{"compound": "KBe₂F₅", "space_group": "P321, #150", "method": "r²SCAN+rVV10", "M_tot [μB per formula unit]": 0.00}
{"compound": "ScCo2Cd", "space_group": "C2/m", "method": "rev-vdW-DF2", "remark": "another spin order may be lower", "total spin moment [μB/formula unit]": 0.70}
{"compound": "Y₄AsP₂", "space_group": "C2/c, #15", "method": "DFT (r2SCAN)", "total magnetic moment [μB/formula unit]": 0.00}
{"compound": "BaCeAgSe₂S", "space_group": "Cmcm, #63", "method": "r²SCAN+rVV10", "total spin moment per formula unit [μB]": 0.00}
{"compound": "Lu₂CBi", "space_group": "P6₃/mmc, #194", "method": "DFT (r2SCAN)", "magnetic moment per formula unit [μB]": 0.00}
{"compound": "Lu₂Ni₂O₇", "space_group": "Fd-3m, #227", "method": "r²SCAN+U", "total spin moment [μB/formula unit]": 0.00}
{"compound": "Mn2CoAl", "space_group": "F-43m", "method": "MS2", "total spin moment [μB/formula unit]": 7.94}
{"compound": "CrVO₃", "space_group": "R3c, #161", "method": "vdW-DF-cx", "total magnetic moment [μB per formula unit]": 0.00}
{"compound": "Sr3FeSn2O9", "space_group": "P-3m1", "method": "hybrid DFT (HSE06)", "total magnetic moment [μB/formula unit]": 4.00}
{"compound": "Sr₂LaSbO₆", "space_group": "P2₁/c, #14", "method": "hybrid DFT (HSE06)", "total spin moment [μB/formula unit]": 0.00}
{"compound": "BiCdO₂F", "space_group": "Pnma, #62", "method": "r²SCAN+rVV10", "net magnetic moment [μB/formula unit]": 0.00}
{"compound": "Cu₂Cr₂B₂O₁₁", "space_group": "C2/m, #12", "method": "DFT (PBE)", "net moment [μB/formula unit]": 0.00}
{"compound": "LiTl₄Np₃Te₈", "space_group": "R-3m, #166", "method": "r²SCAN+rVV10", "total spin moment per formula unit [μB]": 10.25}
{"compound": "spinel Sn₂SiN₄", "method": "r²SCAN+rVV10", "total magnetic moment per formula unit [μB]": 0.00}
{"compound": "Ti4MoRe5", "space_group": "P4/mmm", "method": "DFT (r2SCAN)", "total magnetic moment per formula unit [μB]": 0.00}
{"compound": "Mg₅NiO₆", "space_group": "Amm2, #38", "method": "r²SCAN+U", "magnetic moment [μB/formula unit]": 0.00}